crystal; space group; theory; result
Nb-Au-Zn compound NbAu2Zn3; P4/mmm; PET-OMat-S (machine-learned potential); "conventional cell volume 97.31 Å³; number of formula units Z 1"
Pt-Ag compound Pt5Ag; P4/mmm; HSE12; "conventional cell volume 92.67 Å³; number of formula units Z 1; volume per atom 15.44 Å³"
GeSiTi6; P-6m2; PET-OMat-S (machine-learned potential); "conventional cell volume 127.3 Å³; number of formula units Z 1"
Ru-Ir compound Ru3Ir; Pmm2; DFT (LDA); conventional cell volume (4 atoms) 53.32 Å³
hexagonal pentavanadium trisilicide; -; DFT (r2SCAN); "conventional cell volume 209.9 Å³; number of formula units Z 2"
Ta5W2; R-3m; EAM (force field); conventional cell volume (hexagonal axes, 21 atoms) 363.5 Å³
CaPd5C3 (calcium palladium carbide); P1; DFT (r2SCAN); conventional cell volume (72 atoms) 1012 Å³
MoO3·H2O; Cmc2_1; r²SCAN+rVV10; "conventional cell volume 285.3 Å³; number of formula units Z 4"
anosovite-type tantalum(V) nitride; -; revPBE; "conventional cell volume 419.6 Å³; number of atoms in the cell 32"
ferroelectric LiNbO3; R3c; PBE0; "conventional cell volume (hexagonal axes, Z = 6) 315.6 Å³; volume per atom 10.52 Å³"
CaSSbY; P4/mmm; rev-vdW-DF2; "conventional cell volume 107.6 Å³; number of formula units Z 1"
Y-Sc-Ni compound YSc4Ni5; P4/mmm; DFT (r2SCAN); conventional cell volume (Z = 1) 162.4 Å³